Within LDA, BaO₃Ta in Pm3̄m, cubic is found to have a volume of the unit cell (5 atoms) of 66.22 Å³.
Al₃InN₃P in Amm2, orthorhombic was studied in HSE06, where its volume of the unit cell (Z = 2) equals 219.6 Å³ and its volume per atom equals 13.72 Å³.
Cd₄SeTe₃ in I4̄2m, tetragonal was studied in HSE06, where its volume of the unit cell equals 538.5 Å³ and its number of formula units Z equals 2.
zincblende aluminum arsenide in F4̄3m, cubic was studied in PBE+D3(BJ), where its volume of the unit cell (8 atoms) equals 182.3 Å³.
Pt2Ni in I4/mmm was studied in EAM (force field), where its volume of the unit cell (Z = 2) equals 80.65 Å³.
Within HSE06, BCIn₂Ir₂Ni₄ in I4/mmm, tetragonal is found to have a volume of the unit cell of 248.4 Å³ and a number of formula units Z of 2.
Within LDA, Ga3P2As in P3m1 is found to have a volume of the unit cell of 123.1 Å³, a number of atoms in the cell of 6 and a volume per atom of 20.52 Å³.
Ba3Zr2Te7 in I4/mmm was studied in r²SCAN, where its volume of the unit cell equals 908.8 Å³, its number of formula units Z equals 2 and its volume per atom equals 37.87 Å³.
Within LDA, BrCl₂K in P6₃/mmc, hexagonal is found to have a volume of the unit cell (8 atoms) of 289.1 Å³ and a volume per atom of 36.13 Å³.
Cu₄La₃Ru₂ in C2/m, monoclinic was studied in MACE-MPA-0 (machine-learned potential), where its volume of the unit cell equals 375.1 Å³ and its number of formula units Z equals 2.
Within r2SCAN+rVV10, BaS₄Ta₂ in P222₁, orthorhombic is found to have a volume of the unit cell of 616.3 Å³, a number of atoms in the cell of 28 and a volume per atom of 22.01 Å³.
PbCl2-type thoria was studied in r²SCAN, where its volume of the unit cell (12 atoms) equals 164.8 Å³ and its volume per atom equals 13.73 Å³.
Within r2SCAN+rVV10, Fe₁₂Li₁₁MgS₁₂Se₁₂ in C2, monoclinic is found to have a volume of the unit cell (Z = 2) of 2024 Å³.
Within r²SCAN, NbNi₄ in I4/m, tetragonal is found to have a volume of the unit cell (10 atoms) of 117.3 Å³.
AuInMg in F4̄3m, cubic was studied in r2SCAN+SOC, where its volume of the unit cell equals 266.4 Å³ and its number of atoms in the cell equals 12.
MoTa₂V₃ in R3̄m, rhombohedral was studied in r²SCAN, where its volume of the unit cell (hexagonal axes, 18 atoms) equals 277.6 Å³.
Within r²SCAN, CGe₂ in Imm2, orthorhombic is found to have a volume of the unit cell (Z = 4) of 180.2 Å³ and a volume per atom of 15.02 Å³.
Be3As2 in Pn-3m was studied in r2SCAN+rVV10, where its volume of the unit cell equals 146.5 Å³ and its number of atoms in the cell equals 10.
Within r²SCAN, Li4MgZr3N6 in R-3m is found to have a volume of the unit cell (hexagonal axes) of 440.6 Å³, a number of formula units Z of 3 and a volume per atom of 10.49 Å³.
Within r²SCAN, BCaLi in Pnma, orthorhombic is found to have a volume of the unit cell of 253.0 Å³ and a number of formula units Z of 4.
Within r2SCAN+rVV10, AsCl₆CsMg in P312, trigonal is found to have a volume of the unit cell of 281.1 Å³, a number of atoms in the cell of 9 and a volume per atom of 31.23 Å³.
Within r2SCAN+rVV10, Fe₂O₅Sr₂ in Ima2, orthorhombic is found to have a volume of the unit cell of 480.2 Å³ and a number of atoms in the cell of 36.
Ba₂P in Fm3̄m, cubic was studied in r²SCAN, where its volume of the unit cell (Z = 4) equals 453.8 Å³ and its volume per atom equals 37.82 Å³.
L21 AlNi₂Ta was studied in r²SCAN, where its volume of the unit cell (16 atoms) equals 208.6 Å³.
Cl₃CrK in Pnma, orthorhombic was studied in GGA-PBE, where its volume of the unit cell (Z = 4) equals 509.0 Å³ and its volume per atom equals 25.45 Å³.
Cu₃Mn₂ in I4/mmm, tetragonal was studied in GGA-PBEsol (remark: not the ground state), where its volume of the unit cell (10 atoms) equals 122.7 Å³ and its volume per atom equals 12.27 Å³.
Cd2Hg2ZnSe5 in Cm was studied in HSE06, where its volume of the unit cell equals 558.0 Å³ and its number of formula units Z equals 2.
Within HSE06+D3(BJ), InSSbTe₂ in C2/m, monoclinic is found to have a volume of the unit cell of 544.9 Å³, a number of formula units Z of 4 and a volume per atom of 27.24 Å³.
BaPb3Se4 in P4/mmm was studied in SevenNet-0 (machine-learned potential), where its volume of the unit cell equals 256.5 Å³, its number of atoms in the cell equals 8 and its volume per atom equals 32.06 Å³.
cesium hexachloropalladate(IV) (Cs₂PdCl₆) in Fm3̄m, cubic was studied in r²SCAN, where its volume of the unit cell equals 1098 Å³ and its number of formula units Z equals 4.
Within r²SCAN, PtIrCu2 in Fm-3m is found to have a volume of the unit cell (Z = 4) of 211.6 Å³.
Y2CoIn in Cmcm was studied in GGA-PBEsol, where its volume of the unit cell equals 365.7 Å³ and its number of atoms in the cell equals 16.